Computed values

DFT-PBEsol gives ilmenite NiO3Ti (remark: the highest polar mode's) a TO phonon at Γ of 634 cm⁻¹. BLYP predicts that rock salt ClRb [Fm-3m] has a TO phonon at Γ of 95.1 cm⁻¹. Measurements on it find a zone-centre TO phonon of 116 cm⁻¹ (infrared reflectivity oscillator fit).